[HSE06] TaRbCs2Po4 [I-42m]: calculated min. direct gap = 1.81 eV, calculated Eg^SOC = 1.32 eV, calculated smallest direct gap including spin–orbit coupling (SOC) = 1.32 eV
[r²SCAN] Al2GaPd [P2_1/m]: stiffness matrix element C44 = 54.3 GPa, stiffness matrix element C55 = 20.5 GPa, stiffness matrix element C66 = 62.9 GPa, stiffness matrix element C15 = 1.4 GPa, stiffness matrix element C25 = 4.6 GPa, stiffness matrix element C35 = -9.8 GPa
[r²SCAN] Pd4Au3 [I4/mmm]: density = 14.93 g/cm^3, avg. NN distance rNN = 2.759 Å, length of lattice vector a = 3.345 Å, length of lattice vector c = 20.21 Å, average distance from the Pd site to its 10 nearest neighbors = 2.786 Å
[r²SCAN] Sn4Ir3NiMg2 [P-4m2]: distance between the nearest iridium and tin atoms = 2.59 Å, distance between the nearest nickel and tin atoms = 2.59 Å, distance between the nearest magnesium and iridium atoms = 3.10 Å
[r²SCAN] Pt3MgY2Si4 [P-4m2]: 4d-projected electron count per Y site in the occupied bands = 2.2, centre of gravity of the occupied Y 4d states with respect to the Fermi energy = -2.78 eV, 5d-projected electron count per Pt site in the occupied bands = 9.0, centre of gravity of the occupied Pt 5d states with respect to the Fermi energy = -4.54 eV, 3p-projected electron count per Si site in the occupied bands = 3.1, centre of gravity of the occupied Si 3p states with respect to the Fermi energy = -3.84 eV
[r2SCAN+U] Bi3Ni2MnO15P3 [P-1]: bulk modulus K = 81 GPa
[r2SCAN+rVV10] SrBaNa2Br6 [R3]: electron density-of-states effective mass = 0.36 m_e, conduction band effective density of states Nc at 300 K = 5.5e+18 cm⁻³, energy separation to the next conduction band = 1.03 eV, hole effective mass = 5.0 m_e, hole density-of-states effective mass = 4.6 m_e, hole effective density of states (Nv) at 300 K = 2.5e+20 cm⁻³
[r2SCAN+rVV10] AlGaAs2 (100) [zincblende (110)] with a Sr3V2O8 (01-15) overlayer, coincidence cell 2: work of separation = 0.983 J/m2, shortest interatomic distance across the interface = 1.83 Å, interface dipole potential = -1.27 eV
[r²SCAN] Ni2CoHf3 [P4/mmm]: magnetization M = 0.1 μB/atom
[r2SCAN + SOC] NbAlO4 [Pbcn], conduction electrons: thermoelectric power at 300 K and a carrier density of 1e+18 cm⁻³ = -618 uV/K, thermoelectric power at 300 K and a carrier density of 1e+19 cm⁻³ = -420 uV/K, thermoelectric power at 300 K and a carrier density of 1e+20 cm⁻³ = -228 uV/K, thermoelectric power at 300 K and a carrier density of 1e+21 cm⁻³ = -73 uV/K
[r²SCAN] V8CN2 [C2/m]: spectral reflectance R(λ) at 450 nm = 56 %, spectral reflectance R(λ) at 550 nm = 57 %, spectral reflectance R(λ) at 633 nm = 56 %, spectral reflectance R(λ) at 650 nm = 56 %
[r2SCAN+rVV10] Li2SeBr6 [P-31m]: highest Br NQR frequency = 173 MHz